Calculated properties

- zinc blende GeSi: G₀W₀@r²SCAN, with spin-orbit coupling where it matters, at 300 K G0W0 hole density-of-states effective mass 0.56 mₑ